Task: estimate the r2SCAN+rVV10 result for NaGaGeSe₄ in I-4, #82.
Answer: total spin moment 0.00 μB per formula unit

Task: estimate the r2SCAN+U result for MnTi3O8 in P63mc.
Answer: total spin moment 3.0 μB per formula unit

Task: estimate the vdW-DF-cx result for Mo₂TeS₃ in P3m1, #156.
Answer: total spin moment 0.00 μB per formula unit

Task: estimate the r2SCAN result for Na₂CaOsN₄ in I-42m, #121.
Answer: total spin moment 0.00 μB per formula unit

Task: estimate the r2SCAN+rVV10 result for PtGaTaTe₅ in P2₁/m, #11.
Answer: total spin moment 0.00 μB per formula unit

Q: What does optPBE-vdW give for IrRhNiAg in Cmm2, #35 (remark: another spin order may be lower)?
A: The total spin moment is 0.96 μB per formula unit.

Task: estimate the r2SCAN+rVV10 result for CsLa₂PS₂ in P6₃/mmc, #194.
Answer: total spin moment 0.00 μB per formula unit

Q: What does PBEsol give for TmTe2 in P4/nmm (remark: 4f moments left out)?
A: The total spin moment is 0.00 μB per formula unit.